According to r2SCANh, VYO$_{3}$ (space group No. 62) has a formation energy of -3.42 eV/atom.
At the r2SCAN+U level, Mg5VO6 (space group C2/m) shows a formation energy of -2.88 eV/atom.
According to PET-OMAD-S (machine-learned potential), LuLiSn2 (space group P4/nmm) has a formation energy of -0.48 eV/atom.
At the PBEsol level, SnTi$_{4}$MgC$_{2}$ (space group No. 187) shows a formation energy of -0.68 eV/atom.
At the r2SCAN+U+rVV10 level, InFe$_{2}$I$_{8}$ (space group No. 8) shows a formation energy of -0.37 eV/atom.
At the SG4 level, InAg$_{2}$Cu$_{2}$ (space group No. 8) shows a formation energy of 0.02 eV/atom.
At the SevenNet-l3i5 (machine-learned potential) level, Ba2Sr2AgAuO4F2 (space group C2/m) (4 + 4 superlattice) shows a formation energy of -2.34 eV/atom.
At the r²SCAN level, Sc2MgIr2Sb2 (space group R-3m) shows a formation energy of -0.77 eV/atom.